DFT results

According to r2SCAN meta-GGA, ZrAu₄ (space group #139) (remark: doubtful: a reported test of magnetic order or of stability may not show what is said of it) has a cell volume V (Z = 2) of 184.4 Å³ and a volume per atom of 18.44 Å³.